First-principles data

formula	space group	functional	r.m.s. amplitude of vibration of rubidium parallel to the a axis at 298 K [Å]	root mean square displacement (RMSD) of Rb along the crystallographic b axis at 298 K [Å]	root-mean-square displacement of rubidium along the c axis at 298 K [Å]	r.m.s. amplitude of vibration of iron parallel to the a axis at 298 K [Å]	root mean square displacement (RMSD) of Fe along the crystallographic b axis at 298 K [Å]	root-mean-square displacement of iron along the c axis at 298 K [Å]
orthorhombic RbFe2S3 (rubidium iron sulfide)	Cmcm	r²SCAN	0.167	0.188	0.166	0.118	0.148	0.095